Compound  Space group  Method  Remark  Result
Ag2Nb  #71  PET-OMat-S (machine-learned potential)  -  unit cell volume (6 atoms) 105.4 Å³
NdO8Ta2Y  #3  DFT (PBEsol)  -  unit cell volume (12 atoms) 150.3 Å³; volume per atom 12.53 Å³
Al4As3BSb2  #160  r2SCAN meta-GGA  -  cell volume (hexagonal axes) 711.0 Å³; number of atoms in the cell 30
AlMgNaPd3Pt3Si3  #8  r2SCAN meta-GGA  -  unit cell volume 398.2 Å³; number of atoms in the cell 24
Y8CoSn2  C2/m  r2SCAN meta-GGA  -  cell volume 632.9 Å³; number of atoms in the cell 22
D022 Al3Ta  -  HSE06+D3  -  unit cell volume 119.9 Å³; number of atoms in the cell 8
Au4FeGa2Mn  #123  DFT (PBEsol)  -  unit cell volume 124.3 Å³; number of formula units Z 1
CdHf2  #139  r²SCAN+rVV10  -  volume of the conventional unit cell (Z = 2) 127.6 Å³
rock salt MgSe  -  DFT-LDA  -  conventional cell volume (Z = 4) 161.3 Å³
PtF3  R-3c  HSE12s  doubtful: it relaxed to a cell whose proportions differ from the given one's by over 8%  volume of the unit cell (hexagonal axes) 382.5 Å³; number of formula units Z 6; volume per atom 15.94 Å³
Al2AuLu  #63  r2SCAN meta-GGA  -  unit cell volume (16 atoms) 297.3 Å³
PbCdSe2  R-3m  DFT (PBE)  -  unit cell volume (hexagonal axes) 318.9 Å³; number of formula units Z 3; volume per atom 26.57 Å³